Computed values

When Ba4 O12 Ru3 Y1 (Cm, monoclinic) is calculated with r2SCAN, the distance to the next valence band of its spin is 0.23 eV.
When a neutral Zn vacancy (site 6 of 8) in Zn8SSe7 (R3m) (48-atom cell, from the pure elements) is calculated with r2SCAN+rVV10 (remark: doubtful: it includes the strain energy of another functional's geometry), the formation energy is 3.82 eV.